Computed values

Q: What does r²SCAN give for Mg$_2$Sn$_5$Te$_8$ in P$\bar{3}$m1, #164?
A: The net magnetic moment is 0.00 μB per formula unit.

Task: estimate the HSE result for La$_2$ZrO$_5$ in C2/c, #15.
Answer: net magnetic moment 0.00 μB per formula unit

Q: What does HSE give for TbBiO$_3$ in R3c, #161 (remark: 4f moments left out)?
A: The net magnetic moment is 0.00 μB per formula unit.

Task: estimate the LDA result for Pt$_4$NiCu$_5$ in P4/mmm, #123.
Answer: net magnetic moment 0.42 μB per formula unit

Task: estimate the r2SCAN+rVV10 result for NH$_4$HCO$_2$ in Pc, #7.
Answer: net magnetic moment 0.00 μB per formula unit

Task: estimate the r²SCAN result for Cu$_2$CoCl$_4$ in I$\bar{4}$2m, #121 (remark: other calculations of this phase find no net moment).
Answer: net magnetic moment 3.00 μB per formula unit

Q: What does BEEF-vdW give for Gd3InO in Pm-3m (remark: other calculations of this phase find no net moment)?
A: The net magnetic moment is 21.28 μB per formula unit.

Q: What does r²SCAN give for TiWO$_4$ in P2$_1$/c, #14?
A: The net magnetic moment is 0.00 μB per formula unit.

Task: estimate the r²SCAN result for Hf$_3$Zr$_3$Mo$_4$N$_6$S$_8$Br$_4$F$_2$ in P1, #1.
Answer: net magnetic moment 0.00 μB per formula unit

Task: estimate the r²SCAN result for Ni9SiSb2 in P4/mmm.
Answer: net magnetic moment 0.00 μB per formula unit

Task: estimate the GGA-PBE result for SrCaPbFeO$_6$ in F$\bar{4}$3m, #216 (remark: another spin order may be lower).
Answer: net magnetic moment 3.52 μB per formula unit

Task: estimate the r²SCAN result for YCoOs in Imma, #74.
Answer: net magnetic moment 0.00 μB per formula unit